Simulation summary

KZnInCl4 (space group Pnma) by r2SCAN+rVV10 → cell volume (28 atoms) 784.3 Å³